DFT results

1. sodium hexafluorotitanate (P-31m): PET-MAD-S 1.6 (machine-learned potential) unit cell volume 114.1 Å³, number of formula units Z 1